First-principles data

compound, symmetry, theory, result
NaBaF3, Pm-3m, PET-MAD-S 1.6 (machine-learned potential), conventional cell volume (Z = 1) 74.19 Å³
Hf7Rh2B11, P-3m1, r²SCAN, conventional cell volume 448.0 Å³; number of formula units Z 2; volume per atom 11.20 Å³
ZrSiS, P4/nmm, GGA-PBEsol, conventional cell volume 99.51 Å³; number of atoms in the cell 6; volume per atom 16.59 Å³
ordered Cd0.75Hg0.25S0.5Se0.5, Pmm2, GGA-PBEsol, conventional cell volume 212.2 Å³; number of atoms in the cell 8
Ba2CaWO6, I4/m, r²SCAN, conventional cell volume 296.6 Å³; number of formula units Z 2
Sr5NiPd2Zn2, Cmcm, r²SCAN, conventional cell volume 1147 Å³; number of atoms in the cell 40
SrW2O6, P4/mmm, r²SCAN, conventional cell volume (Z = 1) 117.6 Å³
HfNbW2Mo4, P4/mmm, SevenNet-0 (machine-learned potential), conventional cell volume (8 atoms) 134.4 Å³